Simulation summary

Within r²SCAN+rVV10, OsPr$_{6}$Cs$_{4}$I$_{13}$ in No. 12 is found to have a bulk modulus B of 18 GPa.
Within r²SCAN, AlCo$_{4}$Fe$_{4}$MnTi$_{3}$Si$_{3}$ in No. 160 is found to have a bulk modulus B of 224 GPa.